Task: estimate the r2SCAN+U result for CuPtO₂ (space group Pmna).
Answer: magnetization M 0.00 μB/atom